First-principles data

With r2SCAN with HSE06 band edges, we obtain for Cr on Mg's site in MgZn7Se8 [F-43m] a zero-phonon transition energy for electron capture by the q = +1 defect of 1.55 eV, a Franck-Condon shift d_FC for capture of an electron by a center of charge +1 of 0.27 eV, an average phonon energy ⟨ħω⟩ for electron trapping at a defect of charge +1 of 24 meV, a Huang–Rhys factor S (lower bound, electron capture, q = +1) of 11.5, a classical ΔE_b for nonradiative electron capture at charge +1 of 1.51 eV and a PL peak position for radiative electron capture by the +1 charge state of 1.28 eV.
With r2SCAN with HSE06 band edges, we obtain for Ti on Nb's site in SrNb2O6 [P21/c] (site 4e at 0.48 0.03 0.36) a zero-phonon transition energy for electron capture by the q = 0 defect of 3.37 eV, a Franck-Condon shift d_FC for capture of an electron by a center of charge 0 of 1.23 eV, an average phonon energy ⟨ħω⟩ for electron trapping at a defect of charge 0 of 57 meV, a Huang–Rhys factor S (lower bound, electron capture, q = 0) of 21.5, a classical ΔE_b for nonradiative electron capture at charge 0 of 0.93 eV and a PL peak position for radiative electron capture by the 0 charge state of 2.14 eV.
With r2SCAN with HSE06 band edges, we obtain for a Ta-site vacancy in M-YTaO4 (remark: further charges may be stable) a zero-phonon transition energy for electron capture by the q = -1 defect of 3.08 eV, a Franck-Condon shift d_FC for capture of an electron by a center of charge -1 of 1.22 eV, a PL peak position for radiative electron capture by the -1 charge state of 1.87 eV and a PL band width W(300 K) for electron capture by the -1 state of 0.85 eV.
With r2SCAN with HSE06 band edges, we obtain for an O-site vacancy in BaAu2O4 [I41/a, tetragonal] a zero-phonon line energy E_ZPL for capture of a hole by the defect with charge -1 of 2.24 eV, a Franck–Condon shift for hole capture at charge -1 of 0.37 eV, an avg. phonon energy (h⁺ capture at q = -1) of 39 meV, a lower limit on the Huang–Rhys factor for hole capture by a center of charge -1 of 9.6, a classical activation energy for non-radiative capture of a hole by the defect with charge -1 of 2.32 eV and an emission maximum assuming radiative hole capture by a center of charge -1 of 1.86 eV.
Calculations on interstitial Sr in SrSiN2 [P21/c] with r2SCAN with HSE06 band edges (remark: further charges may be stable) yield a zero-phonon line energy E_ZPL for capture of a hole by the defect with charge +1 of 3.08 eV, a Franck–Condon shift for hole capture at charge +1 of 0.95 eV, an emission maximum assuming radiative hole capture by a center of charge +1 of 2.13 eV and a spectral width of the emission at T = 300 K (h⁺ capture, initial q = +1) of 0.57 eV.
Calculations on Zr replacing Y in Y2TeSe2 [Immm, orthorhombic] with r2SCAN+rVV10 with HSE06 band edges (remark: further charges may be stable) yield a zero-phonon line energy E_ZPL for capture of a hole by the defect with charge 0 of 1.69 eV, a Franck–Condon shift for hole capture at charge 0 of 0.29 eV, an avg. phonon energy (h⁺ capture at q = 0) of 22 meV, a lower limit on the Huang–Rhys factor for hole capture by a center of charge 0 of 13.6, a classical activation energy for non-radiative capture of a hole by the defect with charge 0 of 1.68 eV and an emission maximum assuming radiative hole capture by a center of charge 0 of 1.40 eV.
Calculations on Al on Be's site in α-BeCl2 [Ibam] with r2SCAN+rVV10 with HSE06 band edges yield a zero-phonon line energy E_ZPL for capture of a hole by the defect with charge 0 of 4.85 eV, a Franck–Condon shift for hole capture at charge 0 of 1.65 eV, an avg. phonon energy (h⁺ capture at q = 0) of 31 meV, a lower limit on the Huang–Rhys factor for hole capture by a center of charge 0 of 53.9, a classical activation energy for non-radiative capture of a hole by the defect with charge 0 of 1.55 eV and an emission maximum assuming radiative hole capture by a center of charge 0 of 3.20 eV.
With r2SCAN+rVV10 with HSE06 band edges, we obtain for a native Se interstitial in CdZnSe2 [Cm, monoclinic] a zero-phonon transition energy for electron capture by the q = +1 defect of 1.54 eV, a Franck-Condon shift d_FC for capture of an electron by a center of charge +1 of 0.25 eV, an average phonon energy ⟨ħω⟩ for electron trapping at a defect of charge +1 of 23 meV, a Huang–Rhys factor S (lower bound, electron capture, q = +1) of 11.0, a classical ΔE_b for nonradiative electron capture at charge +1 of 1.65 eV and a PL peak position for radiative electron capture by the +1 charge state of 1.29 eV.
Calculations on S vacancy in As2Se2S [C2/m] with r2SCAN+rVV10 with HSE06 band edges (remark: further charges may be stable; From another starting structure this defect rearranged the whole cell, so a lower form exists, its energies are upper limits, and its levels may be wrong) yield a zero-phonon transition energy for electron capture by the q = +2 defect of 0.56 eV, a Franck-Condon shift d_FC for capture of an electron by a center of charge +2 of 0.36 eV, an average phonon energy ⟨ħω⟩ for electron trapping at a defect of charge +2 of 18 meV, a Huang–Rhys factor S (lower bound, electron capture, q = +2) of 20.1 and a classical ΔE_b for nonradiative electron capture at charge +2 of 0.03 eV.
Calculations on vanadium replacing Mg in MgCd4Se5 [I-4, tetragonal] with r2SCAN+rVV10 with HSE06 band edges yield a zero-phonon line energy E_ZPL for capture of a hole by the defect with charge 0 of 1.63 eV, a Franck–Condon shift for hole capture at charge 0 of 0.33 eV, an avg. phonon energy (h⁺ capture at q = 0) of 21 meV, a lower limit on the Huang–Rhys factor for hole capture by a center of charge 0 of 15.4, a classical activation energy for non-radiative capture of a hole by the defect with charge 0 of 1.32 eV and an emission maximum assuming radiative hole capture by a center of charge 0 of 1.31 eV.
Calculations on Mg replacing Al in CaAl2O4 [P21/c, monoclinic] (site 4e at 0.3 0.1 0.89) with r2SCAN with HSE06 band edges yield a zero-phonon transition energy for electron capture by the q = 0 defect of 4.67 eV, a Franck-Condon shift d_FC for capture of an electron by a center of charge 0 of 1.68 eV, an average phonon energy ⟨ħω⟩ for electron trapping at a defect of charge 0 of 62 meV, a Huang–Rhys factor S (lower bound, electron capture, q = 0) of 27.0, a classical ΔE_b for nonradiative electron capture at charge 0 of 1.33 eV and a PL peak position for radiative electron capture by the 0 charge state of 2.99 eV.
Calculations on a native Se interstitial in 1T-SnSe2 [P-3m1, trigonal] with r2SCAN+rVV10 with HSE06 band edges yield a zero-phonon line energy E_ZPL for capture of a hole by the defect with charge +1 of 0.81 eV and a Franck–Condon shift for hole capture at charge +1 of 0.86 eV.